DFT results

Within DFT (r2SCAN), Sc$_4$CS (C2/m) is found to have an energy above hull of 65 meV/atom, a cohesive energy of 5.42 eV/atom, a states at Fermi level of 0.59 per eV per atom, an unenhanced Sommerfeld coefficient of 8.28 mJ/(mol K²) and a density of 3.17 g/cm³. Within DFT (r2SCAN), InIrLa (Pnma) is found to have an energy above hull of 0.0 meV/atom, a cohesive energy of 5.26 eV/atom, a states at Fermi level of 0.59 per eV per atom, an unenhanced Sommerfeld coefficient of 4.20 mJ/(mol K²), a density of 10.66 g/cm³ and a formation energy with spin-orbit coupling of -0.762 eV/atom.